Simulation summary

Task: estimate the a dielectric-dependent hybrid with spin–orbit coupling result for the junction between SrZrO3 and SrSnO3 grown on SrZrO3(001) (remark: this method failed a lab check: barrier for electrons).
Answer: electron barrier from the first layer into the second -1.972 eV

Q: What does HSE06 with spin–orbit coupling give for the junction between InP and In0.8125Al0.125Ga0.0625P grown on InP(001)?
A: The electron barrier from the first layer into the second is 0.172 eV, the hole barrier from the first layer into the second is 0.002 eV, the calculated first layer's gap is 1.384 eV and the calculated second layer's gap is 1.558 eV.

Q: What does a dielectric-dependent hybrid with spin–orbit coupling give for KTa0.5Nb0.5O3/LaGaO3 on SrTiO3(001) (remark: this method failed a lab check: barrier for electrons)?
A: The electron barrier from the first layer into the second is 2.429 eV.

Task: estimate the HSE06 with spin–orbit coupling result for the junction between In0.1875Al0.375Ga0.4375As and In0.25Al0.25Ga0.5As0.8125Sb0.1875 grown on GaAs(001).
Answer: electron barrier from the first layer into the second -0.107 eV, hole barrier from the first layer into the second -0.433 eV, calculated first layer's gap 1.60 eV and calculated second layer's gap 1.06 eV

Q: What does HSE06 with spin–orbit coupling give for the junction between InAlP (In content 62.5%) and ZnSe grown on GaAs(110) (remark: this method failed a lab check: barrier for electrons)?
A: The electron barrier from the first layer into the second is -0.137 eV.

Task: estimate the HSE06 with spin–orbit coupling result for the junction between InAlP (In content 50%) and InGaP (In content 37.5%) grown on In0.375Ga0.625P(001).
Answer: electron barrier from the first layer into the second 0.085 eV, hole barrier from the first layer into the second -0.244 eV, calculated first layer's gap 2.217 eV and calculated second layer's gap 2.057 eV

Q: What does HSE06 with spin–orbit coupling give for InAs/Al0.625Ga0.375As0.5Sb0.5 on InP(110)?
A: The electron barrier from the first layer into the second is 1.07 eV, the hole barrier from the first layer into the second is 0.0808 eV, the calculated first layer's gap is 0.375 eV and the calculated second layer's gap is 1.52 eV.

Task: estimate the HSE06 with spin–orbit coupling result for the junction between InAlP (In content 62.5%) and InGaP (In content 25%) grown on GaAs(110).
Answer: electron barrier from the first layer into the second 0.002 eV, hole barrier from the first layer into the second -0.181 eV, calculated first layer's gap 2.078 eV and calculated second layer's gap 1.899 eV

Task: estimate the a dielectric-dependent hybrid with spin–orbit coupling result for the junction between Ca0.5Pb0.5ZrO3 and PbHfO3 grown on Ca0.5Pb0.5ZrO3(001) (remark: this method failed a lab check: barrier for electrons).
Answer: electron barrier from the first layer into the second -1.015 eV

Task: estimate the a dielectric-dependent hybrid with spin–orbit coupling result for PbHfO3/KNbO3 on KNbO3(001) (remark: this method failed a lab check: barrier for electrons).
Answer: electron barrier from the first layer into the second -0.872 eV

Task: estimate the HSE06 with spin–orbit coupling result for the junction between InGaSb (In content 6.25%) and InAs grown on GaSb(001).
Answer: electron barrier from the first layer into the second -0.827 eV, hole barrier from the first layer into the second 0.590 eV, calculated first layer's gap 0.499 eV and calculated second layer's gap 0.263 eV

Task: estimate the HSE06 with spin–orbit coupling result for Al0.3125Ga0.6875As0.6875Sb0.3125/In0.3125Ga0.6875As on InP(001).
Answer: electron barrier from the first layer into the second -0.588 eV, hole barrier from the first layer into the second 0.115 eV, calculated first layer's gap 1.06 eV and calculated second layer's gap 0.589 eV

Task: estimate the a dielectric-dependent hybrid with spin–orbit coupling result for the junction between SrSnO3 and LaScO3 grown on LaScO3(001) (remark: this method failed a lab check: barrier for electrons).
Answer: electron barrier from the first layer into the second 2.504 eV

Q: What does HSE06 with spin–orbit coupling give for the junction between SiGe (Ge content 87.5%) and Si grown on Ge(001)?
A: The electron barrier from the first layer into the second is -0.789 eV, the hole barrier from the first layer into the second is 0.446 eV, the calculated first layer's gap is 0.811 eV and the calculated second layer's gap is 0.469 eV.

Task: estimate the HSE06 with spin–orbit coupling result for the junction between In0.625Ga0.375As0.9375P0.0625 and InGaP (In content 62.5%) grown on InP(001).
Answer: electron barrier from the first layer into the second 0.459 eV, hole barrier from the first layer into the second 0.279 eV, calculated first layer's gap 0.595 eV and calculated second layer's gap 1.33 eV

Task: estimate the HSE06 with spin–orbit coupling result for the junction between AlGaN (Al content 25%) and GaN grown on Al0.25Ga0.75N(0001).
Answer: electron barrier from the first layer into the second -0.284 eV, calculated first layer's gap 3.77 eV and calculated second layer's gap 3.26 eV
Measurements on the interface of GaN with Al0.25Ga0.75N find a conduction band offset of 0.36 eV (in size).